{"compound": "Pd6MnW", "space_group": "P4/mmm, tetragonal", "method": "r2SCAN with spin–orbit coupling", "tungsten orbital moment m_orb for S ∥ c [μ_B]": -0.071, "orbital magnetic moment of tungsten with spins along the a axis [μ_B]": -0.030}